DFT results

Formula; Space group; System; Theory; Remark; Result
monoclinic digallium trisulfide; Cc, no. 9; -; r2SCAN meta-GGA; -; "refractive index for light polarized at θ = 67° from z and φ = 0° from x 2.307; refractive index nb (E ∥ b) 2.338; refractive index for light polarized at θ = 23° from z and φ = 180° from x 2.367"
zinc silicon diarsenide (ZnSiAs2); I-42d, no. 122; in the SnSiAs2 lattice; DFT (PBEsol); -; DOS within ~0.2 eV of EF 0.330 states/eV per atom
V3Mn4Co; P4/mmm; -; r2SCAN meta-GGA; -; "unscreened plasma energy of the conduction electrons 3.40 eV; lowest principal unscreened plasma frequency 3.16 eV; lowest plasmon energy 9.63 eV; solar absorptance at zero transmittance 45 %; visible light transmittance of a 10 nm film 21 %; width of the hyperbolic region 0.00 eV"
Bi2CaO6; P-31m, no. 162; (10-10) plane strained biaxially by +1%; DFT (PBEsol); -; V/N 15 A^3/atom
EuTiB2O6; R-3, no. 148; -; r2SCAN meta-GGA; -; formation energy -3.0 eV atom⁻¹
IrMnBi2O8; Cmmm, no. 65; -; HSE06 hybrid DFT; -; "largest sphere-integrated Mn moment magnitude 3.49 μB; largest sphere-integrated Ir moment magnitude 0.61 μB; largest sphere-integrated O moment magnitude 0.14 μB"
AlPd8Ni2; C2/m, no. 12; -; r²SCAN with spin–orbit coupling; -; orbital magnetic moment of nickel with spins along the b axis 0.072 μB
ScKH2As2O8; C2/c, no. 15; -; r2SCAN meta-GGA; without LO-TO splitting; ω_max(Γ) 3230 cm⁻¹
SrZnSe2O8; R-3, no. 148; -; r2SCAN meta-GGA; -; "magnitude of e²qQ/h at the Zn site 2.84 MHz; highest ν_NQR(Zn) 0.852 MHz; EFG Vzz (Se) -1.09 ×10²¹ V/m²; ηQ(Se) 0.00"
a-SiTeSe (atomic ratio Si:Te:Se = 24:26:50); -; -; r²SCAN+rVV10; "a learned potential made the glass; this method failed its lab check; its conductivities tend to be low"; "kAF (T = 300 K) 0.126 W/(m·K); thermal diffusivity D at T = 300 K 0.110 mm²/s"
CrGaRb2F6; Fm-3m, no. 225; -; HSE06 hybrid DFT; -; computed band-gap energy 4.5 eV
OsFr2BrClF4; Fmm2, no. 42; -; r2SCAN meta-GGA; -; energy separation to the next valence band of the same spin 0.54 eV
Hf2Cu; C2/m; -; r2SCAN meta-GGA; -; "average partial charge on hafnium by Bader partitioning 0.73 e; average partial charge on copper by Bader partitioning -1.45 e"
trisilicon tetranitride (Si3N4); -; vacancy-assisted diffusion of substitutional carbon on nitrogen sites, β-phase, neutral; RPA+ on r²SCAN's orbitals; "In r2SCAN a form with the empty site further from the guest, or the host further rearranged, lies up to 0.4 eV below the lowest compact form; The program warned of excitonic_instability at the lowest form or on the highest hop, so an electronic state may not be the lowest; At the highest saddle the closed shell isn't the lowest electronic state; this method missed its lab check"; activation energy for migration at least along [0 0 1] 5.12 eV
CsKZrS3; C2/c; Ba on Cs's site, in the growth that favours it most; r²SCAN+rVV10 with HSE06 band edges; further charges may be stable; E_form (EF at midgap) -0.05 eV
ZrGe2O6; C2/c, no. 15; conduction electrons; r²SCAN with spin–orbit coupling; -; "Seebeck coefficient α for a doping density of 1e+18/cm³ at 600 K -623 μV/K; Seebeck coefficient α for a doping density of 1e+19/cm³ at 600 K -426 μV/K; Seebeck coefficient α for a doping density of 1e+20/cm³ at 600 K -236 μV/K; Seebeck coefficient α for a doping density of 1e+21/cm³ at 600 K -77 μV/K"